Simulation summary

hexagonal SrPdSb (P-6m2), +3% uniaxial strain parallel to [1-100] / hybrid DFT (HSE06) / lowest zone-centre optic mode frequency (negative when imaginary): 83.34 cm^-1
orthorhombic GaAl2As2Sb (Imm2) / BEEF-vdW / lowest zone-centre optic mode frequency (negative when imaginary): 70.13 cm^-1
Pd2CuZn (P4mm) / DFT (PBEsol) / lowest zone-centre optic mode frequency (negative when imaginary): 125.9 cm^-1
Ir3Cu (Pmmm) / hybrid DFT (HSE06) / lowest zone-centre optic mode frequency (negative when imaginary): 108.2 cm^-1
monoclinic HgZnSeS (Cc), -1.2% uniaxial strain parallel to [010] / DFT (r2SCAN) / lowest zone-centre optic mode frequency (negative when imaginary): 31.73 cm^-1
tetragonal AuAg3 (I4/mmm), ε_biax = -3% in the (001) plane, all other strains zero / MACE-MPA-0 (machine-learned potential) / lowest zone-centre optic mode frequency (negative when imaginary): 96.62 cm^-1
tetragonal CdCo2P2 (I4/mmm), (100)-plane biaxial strain: +0.75% / DFT (r2SCAN) / lowest zone-centre optic mode frequency (negative when imaginary): 111.9 cm^-1
orthorhombic BaIBr (Pnma) / DFT (PBEsol) / lowest zone-centre optic mode frequency (negative when imaginary): 46.03 cm^-1 / mean high-frequency relative permittivity: 4.326 / n∞ (orientational average): 2.080